DFT results

* AlB4NP4 in #160, under an applied pressure of 5 GPa: DFT (PBEsol) electronic DOS in a window of about ±0.2 eV centered on the Fermi energy 0.191 states/eV per atom
* ErNiGe in #62: r2SCAN meta-GGA Er-5d N(E_F) per eV per Er atom 0.46, Ni-3d N(E_F) per eV per Ni atom 0.58, Ge-4s N(E_F) per eV per Ge atom 0.019, Ge-4p N(E_F) per eV per Ge atom 0.39
* SrAl2C2 in P-3m1, at 300 K: r2SCAN meta-GGA phonon frequency at 50% of cumulative κ_lat (grain size 100 nm) 164 cm-1, phonon frequency at 90% of cumulative κ_lat (grain size 100 nm) 371 cm-1
* GaBNP in #12: HSE06 hybrid DFT calculated E_g 2.09 eV
* V3Ru in Fm-3m, (110) surface, 4.2 Å film: r2SCAN meta-GGA workfunction 4.58 eV
* CsMgRhF6 in #74: r2SCAN shifted to the HSE06 gap RI (long-wavelength limit) 1.58, ion-clamped dielectric constant 2.48, refractive index n (λ = 589 nm) 1.60, Δn (long-wavelength limit) 0.066, Δn(589 nm) 0.090, ν_d 33
* Ag5Al in #123, uniaxial [100] strain of -1.5%: HSE06 hybrid DFT electronic DOS in a window of about ±0.2 eV centered on the Fermi energy 0.243 states/eV per atom, strain energy 1.594 meV per atom, uniaxial stress (tension positive) -1.982 GPa
* Pd4PtAg4 in #139, uniaxial [001] strain of +2%: DFT (PBEsol) lowest zone-centre optic mode frequency (negative when imaginary) 103.4 cm-1